Simulation summary

formula & space group & functional & result \\
\hline
HgMg$_3$S$_3$Se & Pm, monoclinic & DFT-PBE & unit cell volume 200.3 Å³; number of formula units Z 1 \\
PdBaH$_2$ & P4$_2$/mmc, tetragonal & DFT-r2SCAN & unit cell volume 123.7 Å³; number of formula units Z 2 \\
CaNiSn & P4/nmm & DFT-r2SCAN & unit cell volume 134.5 Å³; number of atoms in the cell 6 \\
Sr$_2$BaS$_3$ & Immm, orthorhombic & PET-OMAD-S (machine-learned potential) & unit cell volume 357.5 Å³; number of atoms in the cell 12 \\
TaMoN$_2$ & Pnnm, orthorhombic & PET-MAD-S 1.6 (machine-learned potential) & unit cell volume 83.34 Å³; number of atoms in the cell 8; volume per atom 10.42 Å³ \\
GaB$_5$N$_3$As$_3$ & Cm, monoclinic & GFN1-xTB (tight binding) & unit cell volume (Z = 2) 295.1 Å³; volume per atom 12.30 Å³ \\
Al$_2$NiMn & P4/mmm, tetragonal & DFT-r2SCAN & unit cell volume 50.80 Å³; number of atoms in the cell 4; volume per atom 12.70 Å³ \\
Ta2Fe3Ge2 & R3m & DFT-r2SCAN & unit cell volume (hexagonal axes, 21 atoms) 287.1 Å³ \\